compound  space group  functional  upper bound on the polar well depth [meV atom⁻¹]  nonpolar reference energy per atom above the polar state [meV atom⁻¹]
Sr2ZnBiSb (strontium zinc bismuth antimonide)  Cmc2_1, no. 36  r2SCAN+rVV10  40.6  40.6